Computed values

MgTe9 (C2, No. 5) was studied in r2SCAN+rVV10, where its shear modulus G equals 14 GPa and its Young's modulus equals 36 GPa.
NbRu6Al5 (Cmmm) was studied in r2SCAN, where its wavelength of the dip in reflectivity equals 690 nm and its R at the reflectance dip equals 33 %.
Y3IrZn2 (P4/mmm, No. 123) was studied in LDA, where its D(E) averaged from about 0.2 eV below to about 0.2 eV above EF equals 0.699 states/eV per atom.
Within r2SCAN, Ca2Ti2O5 (P4/mmm, No. 123) is found to have an E_form of -3.15 eV per atom.
iron(II) telluride (Cmme, No. 67) was studied in r2SCAN+rVV10, where its shear modulus G equals 17.6 GPa, its Young's modulus equals 42.3 GPa, its Poisson's ratio ν equals 0.20, its density equals 6.06 g/cm3, its bulk modulus B equals 22.3 GPa and its universal elastic anisotropy index equals 0.75. In the lab, FeTe (tetragonal, P4/nmm) shows a density of 6.8 g/cm³ (298 K).
Within r2SCAN, a random alloy of Sc2GeSiO7 (C2/m) is found to have an alloy mixing energy E_mix of 4.4 meV per atom, a symmetric Margules parameter W of 0.096 eV per shared site, a density of 3.82 g/cm3 and a volume expansion relative to Vegard's rule of -0.1 %.
SmPdSb (P63/mmc, No. 194) was studied in r2SCAN, where its main component Vzz of the EFG tensor at Pd equals 10.5 ×10²¹ V/m², its ηQ(Pd) equals 0.00, its abs(CQ) for Pd equals 168 MHz, its Pd NQR frequency ν_NQR (highest line) equals 50.4 MHz, its main component Vzz of the EFG tensor at Sb equals -7.43 ×10²¹ V/m² and its ηQ(Sb) equals 0.00.
Zr4Fe3Rh (Pmmm, No. 47) was studied in r2SCAN + spin-orbit coupling, where its spin magnetization equals 0.17 T.